Simulation summary

At the HSE06 level, Ba4EuPt3O12 (C2/m) shows a calculated bandgap Eg for a single spin orientation of 3.88 eV.